{"compound": "Zn0.3125Cd0.6875S0.625Te0.375/GaSb, pseudomorphic on GaSb(110)", "method": "HSE06 + SOC", "calculated E_g(second layer) [eV]": 0.593}